First-principles data

According to G0W0@r2SCAN, PdV (space group P4/mmm) has a lifetime of electrons at 2 eV by G0W0 of 3.0 fs, an inelastic mean free path of electrons at 2 eV by G0W0 of 0.7 nm, an inelastic mean free path of electrons at 5 eV by G0W0 of 0.6 nm, a lifetime of holes at 2 eV by G0W0 of 4.2 fs and an inelastic mean free path of holes at 2 eV by G0W0 of 1.8 nm.